Simulation summary

formula & space group & functional & result \\
\hline
cubic Sr$_{6}$Bi$_{2}$ON & Fm-3m, No. 225 & r2SCAN+rVV10 & L* 55; a* -4; b* -14; C* 14 \\
D022 NbPd3 & I4/mmm & DFT-r2SCAN & axial strain ε$_{a}$ (%) at a volume strain of 1% 0.34; Δc/c$_{0}$ in percent at a ΔV/V$_{0}$ of 1% 0.33 \\